Q: What does DFT-r2SCAN give for trigonal KPbGaF6 [P312]?
A: The formation energy is -2.81 eV per atom.

Q: What does r²SCAN with HSE06 band edges give for the V_Ge defect in orthorhombic LiCa7Ge3H3 [Pnma] (site 4c at 0.39 0.25 0.42, in the growth that favours it most) (remark: further charges may be stable)?
A: The formation energy with Fermi level at valence band top (charge +4) is -0.29 eV, the formation energy with Fermi level at valence band top (charge +3) is -0.91 eV, the formation energy with Fermi level at valence band top (charge +2) is -0.83 eV, the formation energy with Fermi level at valence band top (charge +1) is 0.36 eV and the formation energy with Fermi level at valence band top (charge 0) is 1.59 eV.

Task: estimate the DFT-r2SCAN result for orthorhombic K2ZrTiO5 [Cmc21].
Answer: energy above hull 60 meV/atom, cohesive energy 5.88 eV/atom and density 3.59 g/cm³

Q: What does r²SCAN+rVV10 give for monoclinic Ag2InGaSe2S2 [C2]?
A: The net magnetic moment is 0.00 μB per atom.

Q: What does r²SCAN with HSE06 band edges give for the V_Ga defect in CuPt-ordered Ga2AsP [R3m] (site 3a at 0 0 0, in the growth that favours it most) (remark: further charges may be stable)?
A: The formation energy with Fermi level at valence band top (charge +3) is 2.30 eV, the formation energy with Fermi level at valence band top (charge +2) is 2.74 eV, the formation energy with Fermi level at valence band top (charge +1) is 3.02 eV, the formation energy with Fermi level at valence band top (charge 0) is 3.40 eV, the formation energy with Fermi level at valence band top (charge -1) is 3.65 eV and the formation energy with Fermi level at valence band top (charge -2) is 4.16 eV.

Task: estimate the DFT-r2SCAN result for LuTa3O9 [Pnma] (at 300 K).
Answer: lattice thermal conductivity 4.1 W/(m K), isotopically pure lattice thermal conductivity 4.1 W/(m K), lattice thermal conductivity in 100 nm grains 3.2 W/(m K), lattice thermal diffusivity 1.5 mm²/s, isochoric heat capacity 2.70 MJ/(m³ K) and heat capacity weighted anharmonic linewidth percent of frequency 2.4

Task: estimate the r²SCAN+rVV10 result for Rb2CaH4 (001) covered by cubic C (111).
Answer: shortest distance across 1.10 Å

Q: What does r²SCAN with spin–orbit coupling give for holes in AgCO2 [P21/c]?
A: The Seebeck coefficient at 300 K (doping 1e+18 per cm³) is 784 μV/K, the Seebeck coefficient at 300 K (doping 1e+19 per cm³) is 585 μV/K, the Seebeck coefficient at 300 K (doping 1e+20 per cm³) is 387 μV/K and the Seebeck coefficient at 300 K (doping 1e+21 per cm³) is 191 μV/K.

Task: estimate the DFT-r2SCAN result for monoclinic Ni3Cu2Zn2 [C2/m].
Answer: interband ε2 (3 eV) 10 and interband ε2 (5 eV) 8.6

Q: What does DFT-HSE06 give for triclinic Ag2CdZn3Ga2S8 [P1] (at 2 GPa)?
A: The lattice constant a is 6.386 Å, the lattice constant b is 6.649 Å, the lattice constant c is 7.881 Å, the density is 4.566 g/cm³, the mean distance to the nearest neighbour is 2.324 Å and the shortest distance from Ag to its first shell of neighbours is 2.503 Å.

Q: What does r²SCAN with HSE06 band edges give for the S_P defect in α-CdP2 (site 4a at 0.01 0.73 0.15, in the growth that favours it most)?
A: The formation energy with Fermi level at valence band top (charge +1) is 0.41 eV, the formation energy with Fermi level at valence band top (charge 0) is 1.82 eV and the formation energy with Fermi level at valence band top (charge -1) is 3.30 eV.

Q: What does DFT-r2SCAN give for Mg2Pd2Au7 [Immm]?
A: The reflectance (450 nm) is 54 %, the reflectance (550 nm) is 56 %, the reflectance (633 nm) is 62 % and the reflectance (650 nm) is 63 %.

Task: estimate the evGW0 result for orthorhombic K2PtTe2 [Immm].
Answer: calculated band gap 2.10 eV

Task: estimate the r²SCAN+rVV10 result for monoclinic Ba6Te5 [C2/m].
Answer: states at the Fermi level 0.47 per eV per atom

Task: estimate the r²SCAN shifted to the HSE06 gap result for EuHfS3 [Pnma].
Answer: calculated onset above band gap 0.11 eV, onset of direct absorption at 10 per μm 1.43 eV, direct absorption at 589 nm 24 per μm and efficiency of an ideal solar cell 0.5 μm thick by direct absorption 30.6 %

Q: What does DFT-r2SCAN give for tetragonal AgAlSiO4 [I-4] (at 600 K)?
A: The frequency below which heat is carried (50%) is 108 cm-1 and the frequency below which heat is carried (90%) is 426 cm-1.